WPd7 in Fm-3m, No. 225
functional: PET-OMat-S (machine-learned potential)
volume of the conventional unit cell (Z = 4): 486.6 Å³

TiPdNiGa in F-43m, No. 216
functional: MS-B86bl
volume of the conventional unit cell (16 atoms): 220.8 Å³

TiHfCN in P4/mmm, No. 123
functional: PBEsol
cell volume V: 43.40 Å³
number of atoms in the cell: 4
volume per atom: 10.85 Å³

YIn3Ge4O14 in R-3m, No. 166
functional: PBEsol
cell volume V (hexagonal axes): 707.5 Å³
number of atoms in the cell: 66

NaAgPtBr6 in P312
functional: optB88-vdW
conventional cell volume: 263.7 Å³
number of atoms in the cell: 9

ScAlCO in P3m1
functional: r²SCAN+rVV10
volume of the unit cell (4 atoms): 46.20 Å³

Ga3Al3P4N2 in P3m1, No. 156
functional: PET-OMat-S+D3(BJ) (machine-learned potential)
unit cell volume: 201.0 Å³
number of atoms in the cell: 12

La2Ni3ZnGe4 in P-4m2, No. 115
functional: r2SCAN
volume of the unit cell: 175.6 Å³
number of formula units Z: 1

HfSnSe4 in Imma, No. 74
functional: r2SCAN
unit cell volume: 642.7 Å³
number of formula units Z: 4
volume per atom: 26.78 Å³

CrVO4 (chromium(III) vanadate) in Cc, No. 9
functional: r²SCAN+U
conventional cell volume (24 atoms): 240.2 Å³

Cs2RbAu3 in P-3m1, No. 164
functional: r2SCAN
unit cell volume (6 atoms): 275.9 Å³

C3Si7 in R3m, No. 160
functional: PBEsol
cell volume (hexagonal axes, 30 atoms): 391.9 Å³